crystal; space group; theory; result
CaAu4As (calcium gold arsenide); F-43m; r2SCAN; "average Ca Bader charge 1.50 e; average Au Bader charge -0.30 e; average As Bader charge -0.32 e"
Mn-Co compound MnCo3; Immm; r2SCAN; "average Mn Bader charge 0.45 e; average Co Bader charge -0.15 e"
Cs2TlAg3Cl6; P4/mmm; r2SCAN+rVV10; "average Cs Bader charge 0.87 e; average Tl Bader charge 0.73 e; average Ag Bader charge 0.52 e; average Cl Bader charge -0.67 e"
Cu2TiIn; P63/mmc; r2SCAN; "average Cu Bader charge -0.68 e; average Ti Bader charge 1.36 e; average In Bader charge 0.00 e"
VPN3; Amm2; r2SCAN; "average V Bader charge 1.95 e; average P Bader charge 3.60 e; average N Bader charge -1.85 e"
LaPtAl4Ge2 (lanthanum platinum aluminum germanide); R-3m; r2SCAN; "average La Bader charge 1.51 e; average Pt Bader charge -4.42 e; average Al Bader charge 1.86 e; average Ge Bader charge -2.27 e"
Y2CuGa; Fm-3m; r2SCAN; "average Y Bader charge 1.53 e; average Cu Bader charge -1.27 e; average Ga Bader charge -1.80 e"
Ra2Am(BO3)2; C2/m; r2SCAN; "average Ra Bader charge 1.62 e; average Am Bader charge 1.63 e; average B Bader charge 2.38 e; average O Bader charge -1.60 e"